Q: What does GGA-PBE give for GaTe₂Tl [I4/mcm, #140]?
A: The volume of the unit cell (16 atoms) is 514.8 Å³ and the volume per atom is 32.18 Å³.

Q: What does PET-OMAD-S (machine-learned potential) give for TaNbBi2 [Imm2]?
A: The volume of the unit cell (8 atoms) is 179.3 Å³ and the volume per atom is 22.41 Å³.

Q: What does HSE give for rhombohedral perovskite AlLaO₃?
A: The unit cell volume (hexagonal axes) is 325.2 Å³ and the number of atoms in the cell is 30.

Q: What does r²SCAN give for GaSSeTl [R3m, #160]?
A: The conventional cell volume (hexagonal axes) is 275.5 Å³ and the number of formula units Z is 3.

Q: What does GGA-PBEsol give for Mo₃Ta [C2/m, #12] (remark: doubtful: it relaxed to a cell whose proportions differ from the given one's by over 8%)?
A: The cell volume (Z = 4) is 253.2 Å³ and the volume per atom is 15.83 Å³.

Q: What does r²SCAN give for Rh3InSn [R-3m]?
A: The conventional cell volume (hexagonal axes, Z = 6) is 532.5 Å³.

Task: estimate the PET-OMat-S+D3(BJ) (machine-learned potential) result for MoS₈W₃ [Imm2, #44].
Answer: volume of the unit cell 422.4 Å³ and number of formula units Z 2

Task: estimate the LDA result for GeHf₂O₈Zr [Cm, #8].
Answer: unit-cell volume 246.6 Å³, number of atoms in the cell 24 and volume per atom 10.28 Å³

Q: What does r²SCAN give for N₃NaW₂ [P6₃/mmc, #194]?
A: The unit cell volume (Z = 2) is 126.4 Å³.

Task: estimate the HSEsol result for Ba₁₆Hf₃O₄₈Ti₁₂Zr [I4mm, #107].
Answer: volume of the conventional unit cell (160 atoms) 2056 Å³

Task: estimate the r²SCAN result for B₁₀CaH₄Li₄O₂₀ [Pnc2, #30].
Answer: cell volume V 680.2 Å³, number of atoms in the cell 78 and volume per atom 8.720 Å³

Q: What does GGA-PBEsol give for K4Br3Cl [Pm-3m]?
A: The volume of the conventional unit cell is 273.2 Å³ and the number of formula units Z is 1.

Task: estimate the LDA result for L12 HfPt₃ [Pm-3m, #221].
Answer: volume of the conventional unit cell (Z = 1) 61.76 Å³

Task: estimate the HSE result for MoSi [Pm-3m].
Answer: volume of the unit cell 27.51 Å³ and number of atoms in the cell 2

Task: estimate the r²SCAN result for In₄P₆S₁₈ [P2₁/c, #14].
Answer: unit cell volume (56 atoms) 1326 Å³

Task: estimate the r²SCAN result for Co₅Os₃ [Cmmm, #65].
Answer: conventional cell volume 191.5 Å³ and number of atoms in the cell 16